Calculated properties

Within DFT-HSE06, CaCd<sub>2</sub>LaSi<sub>2</sub> (Imm2) (remark: doubtful: the cell and its end members may not have kept one structure) is found to have an energy of mixing from LaCdSi and CaCdSi in the P63/mmc structure of 27.15 meV/atom.